Calculations on MnSb2F12 (space group No. 2) with r²SCAN+U+rVV10 yield an average Mn Bader charge of 1.71 e, an average Sb Bader charge of 3.40 e and an average F Bader charge of -0.71 e.
With r²SCAN+rVV10 with HSE06 band edges, we obtain for Se(10-10) [P3121] contacted by Ta(110) [Im-3m] (remark: this method failed a lab check: a barrier's change between two metals on one substrate) an electron Schottky barrier of 1.12 eV and a hole Schottky barrier of 0.453 eV.
With DFT (r2SCAN), we obtain for SrZnOS (space group No. 186) a band center of the strongest IR absorption of 214 cm⁻¹, an intensity of the strongest infrared line of 628 km/mol, an infrared intensity sum of 1817 km/mol and an ωLO,max of 617 cm⁻¹.
Calculations on the (10-12) surface of CsFe3(SeO3)2F6 (space group P-3m1) (ending in F over O, from the bulk band edges) with r²SCAN+U yield a surface IP of 7.9 eV.
Calculations on V(O)^× in double perovskite Ca3TeO6 with r²SCAN+rVV10 yield a ΔM_tot per vacancy of 0.00 Bohr magnetons.
Calculations on Sb(Te) in ZnAlSbTe (space group No. 160) (in the growth that favours it most) with r²SCAN+rVV10 with HSE06 band edges yield a defect formation energy with EF halfway between the VBM and CBM of -0.25 eV.
With r²SCAN + spin-orbit coupling, we obtain for holes in the valence band of ZrPdGe (space group No. 62) (remark: The undoped crystal's own electrons and holes change the coefficient by 10 μV/K or more up to 10²⁰ per cm³ at 300 K, up to 10²¹ at 600 K and up to 10²¹ at 900 K, and the second set's often at heavier doping and lower temperature too. Those values, of which some even have their sign reversed, hang on the overlap, and on giving electrons and holes the same relaxation time. HSE06 gives these bands no gap) a thermopower S with 1e+18 carriers/cm³ at 900 K of -23 μV/K, a thermopower S with 1e+19 carriers/cm³ at 900 K of -22 μV/K, a thermopower S with 1e+20 carriers/cm³ at 900 K of -11 μV/K and a thermopower S with 1e+21 carriers/cm³ at 900 K of 67 μV/K.
With DFT (r2SCAN), we obtain for Zr4Sb2AsP (space group No. 164) an average imaginary part of the interband relative permittivity (800–2500 nm) of 34.
Calculations on Ca2PF (space group No. 59) with DFT (r2SCAN) yield a bulk modulus B of 60 GPa.
With HISS, we obtain for As(Ge) in Ni2Ge (space group No. 194) (1 in 12) a DOS within ~0.4 eV of EF of 0.354 states/eV per atom.
With DFT (PBEsol), we obtain for YNi4Si (space group No. 65) an average volume per atom of 13 Å³/atom.
Calculations on an isolated Mn impurity in VNiP (space group No. 62) with DFT (r2SCAN) (remark: it replaces V) yield a heat of solution ΔH_sol at the solubility limit of 0.04 eV, a volume change of 1.0 Å³ per solute atom and an impurity magnetic moment of 3.5 Bohr magnetons.
Calculations on Ba7MnFe6F34 (space group No. 12) with r²SCAN+U yield a hull distance of 0.0 meV/atom and a mass per unit volume of 4.52 g/cm³.
With DFT (r2SCAN), we obtain for Ba3MgIn2 (space group No. 123) (remark: metallic, and in good metals electrons carry most of the heat) a bulk modulus divided by modulus of rigidity of 1.66, a longitudinal wave velocity of 2.89 km s⁻¹, a transverse sound velocity of 1.67 km s⁻¹, a mean acoustic wave velocity of 1.86 km s⁻¹, a T_Debye of 162 K and a minimal lattice thermal conductivity (k_min) of 0.30 W m⁻¹ K⁻¹.
With HSE06+D3, we obtain for Hf3TiS2Se6 (space group No. 5) an average volume per atom of 24 Å³/atom.
With HISS, we obtain for Rh2ZnAl (space group No. 225) (-1% uniaxial strain along [001]) a DOS within ~0.2 eV of EF of 0.198 states/eV per atom, a ⟨vF⟩ of 10.98 10⁵ m/s, an elastic strain energy of 1.043 meV/atom and a longitudinal stress in uniaxial tension (+) or compression (−) of -2.663 GPa.
Calculations on NaLuO2 (space group No. 166) with DFT (r2SCAN) yield a hull distance of 0.0 meV/atom, an atomisation energy per atom of 5.83 eV/atom and a mass per unit volume of 7.31 g/cm³.
Calculations on TiSnS2Se2 (space group P-3m1) (at 6 GPa) with HSE06+D3(BJ) yield a lowest optical phonon frequency at Γ (imaginary shown as negative) of 53.62 cm⁻¹.
Calculations on CeTbAgS4 (space group Imma) with r²SCAN+rVV10 (remark: 4f levels left out) yield a hull distance of 71 meV/atom and a mass per unit volume of 4.99 g/cm³.
With DFT (r2SCAN), we obtain for MgAg12Al3 (space group P4/mmm) an average volume per atom of 17 Å³/atom.
With DFT (r2SCAN), we obtain for CaZnOSe (space group No. 29) an average volume per atom of 20 Å³/atom.
Calculations on V2SiO5 (space group No. 70) (at 600 K) with r²SCAN+U yield a lattice thermal conductivity (κl) along [100] of 8.2 W m⁻¹ K⁻¹, a lattice contribution to the b-axis thermal conductivity of 7.8 W m⁻¹ K⁻¹ and a κph ∥ c of 3.5 W m⁻¹ K⁻¹.
Calculations on Sc4AuAsTe2 (space group P2/m) with DFT (r2SCAN) yield a ρλ along the worst axis of 29.0 ×10⁻¹⁶ Ω m².
With DFT (r2SCAN), we obtain for PrCu2Sn2 (space group No. 129) a Drude plasma frequency of 4.50 eV, a Fermi velocity vF (rms) of 7.00 ×10⁵ m/s, a product of electrical resistivity ρ and carrier mean free path λ of 17.9 ×10⁻¹⁶ Ω m², a minimum plasma energy ħω_p of 3.70 eV, a maximum plasma energy ħω_p of 4.86 eV and a resistivity scaling figure of merit ρλ for the best axis of 15.7 ×10⁻¹⁶ Ω m².